Calculated properties

Within PBE, CsIrSn₄ (I4/mcm) is found to have a conventional cell volume of 789.6 Å³, a number of atoms in the cell of 24 and a volume per atom of 32.90 Å³.
Within HSE06, ScZrIrPtSb₂ (R3m) is found to have a conventional cell volume (hexagonal axes, 18 atoms) of 378.2 Å³.
AlP (aluminum phosphide) (P6̄m2) was studied in r2SCAN, where its conventional cell volume equals 33.13 Å³ and its number of atoms in the cell equals 2.
Within PBE, UMg2Au2 (I4/mmm) is found to have a conventional cell volume of 219.6 Å³, a number of formula units Z of 2 and a volume per atom of 21.96 Å³.
Mg2PbSeS2 (C2/m) was studied in HSE06, where its conventional cell volume equals 512.9 Å³, its number of formula units Z equals 4 and its volume per atom equals 21.37 Å³.
CsYSiS₄ (P2₁2₁2₁) was studied in HSEsol, where its conventional cell volume equals 735.6 Å³, its number of atoms in the cell equals 28 and its volume per atom equals 26.27 Å³.
Sn₅S₃Se₂ (C2/m) was studied in PET-OMAD-S (machine-learned potential), where its conventional cell volume equals 493.2 Å³ and its number of formula units Z equals 2.
InB4PSb4 (I-4) was studied in r2SCAN+rVV10, where its conventional cell volume (20 atoms) equals 378.6 Å³ and its volume per atom equals 18.93 Å³.
Ge₂Bi₂Te₃Se₃ (Cm) was studied in LDA, where its conventional cell volume equals 584.2 Å³, its number of formula units Z equals 2 and its volume per atom equals 29.21 Å³.
Within LDA, CdSnO₂ (P4mm) is found to have a conventional cell volume (Z = 1) of 63.55 Å³ and a volume per atom of 15.89 Å³.
CaPbTi2O6 (Pmm2) was studied in SevenNet-0 (machine-learned potential), where its conventional cell volume (10 atoms) equals 137.3 Å³.
Within MACE-MPA-0 (machine-learned potential), HfZrO (P2/m) is found to have a conventional cell volume (Z = 2) of 94.87 Å³.
TiTaCo2Al4 (Pmm2) was studied in PBEsol, where its conventional cell volume equals 111.3 Å³ and its number of formula units Z equals 1.
Within LDA, Al₃PAs₂ (Imm2) is found to have a conventional cell volume (12 atoms) of 260.1 Å³.
Li₂NiP₂O₇ (P2₁) was studied in r2SCAN+U, where its conventional cell volume equals 267.8 Å³ and its number of formula units Z equals 2.
Within PBEsol, HgTl₂Te₄ (I4̄) is found to have a conventional cell volume (14 atoms) of 485.0 Å³.
Within r2SCAN, BaAu₂SiSe₄ (I222) is found to have a conventional cell volume (Z = 2) of 445.4 Å³.
BiTiO₃ (Pm3̄m) was studied in LAK, where its conventional cell volume equals 63.43 Å³, its number of formula units Z equals 1 and its volume per atom equals 12.69 Å³.
ZrSiC₂ (R3m) was studied in PET-MAD-S 1.6 (machine-learned potential), where its conventional cell volume (hexagonal axes, Z = 3) equals 160.9 Å³.
ZrTiS₄ (P2₁/m) was studied in PBEsol, where its conventional cell volume equals 219.4 Å³, its number of atoms in the cell equals 12 and its volume per atom equals 18.28 Å³.
Within rMS-RPBEl, La₂PtPdP₂ (P6̄m2) is found to have a conventional cell volume (Z = 1) of 126.2 Å³.
Within PET-MAD-S 1.6+D3(BJ) (machine-learned potential), GaB5N5P (Cm) is found to have a conventional cell volume of 288.6 Å³ and a number of atoms in the cell of 24.
Within r2SCAN, Sc₅Rh₂Al₄ (Pbam) is found to have a conventional cell volume (22 atoms) of 408.3 Å³ and a volume per atom of 18.56 Å³.
Ra2LaI2Br5 (P21/m) was studied in r2SCAN+rVV10, where its conventional cell volume (20 atoms) equals 716.6 Å³.
Within MACE-MPA-0 (machine-learned potential), Ni₅Co₂SiGe₃ (P3m1) is found to have a conventional cell volume of 135.6 Å³ and a number of formula units Z of 1.
PbTiF6 (Fm-3m) was studied in PBEsol, where its conventional cell volume (32 atoms) equals 641.7 Å³.
Within r2SCAN, Lu₂ScAgO₆ (P1̄) is found to have a conventional cell volume (Z = 1) of 123.9 Å³.
Within MACE-MPA-0 (machine-learned potential), LiNbO₃ (lithium niobate) (P4/mbm) is found to have a conventional cell volume of 118.3 Å³ and a number of formula units Z of 2.
Within PBE, Tl₆SeO₆ (R3̄) is found to have a conventional cell volume (hexagonal axes) of 756.3 Å³ and a number of atoms in the cell of 39.
In₅P₃As₂ (R3m) was studied in PBE, where its conventional cell volume (hexagonal axes, 30 atoms) equals 844.2 Å³.
Ta₄Nb₂In₃C₃ (C2/c) was studied in r2SCAN, where its conventional cell volume equals 749.8 Å³ and its number of formula units Z equals 4.
AgBO2 (C2/c) was studied in HSE06+D3, where its conventional cell volume (Z = 4) equals 196.4 Å³ and its volume per atom equals 12.28 Å³.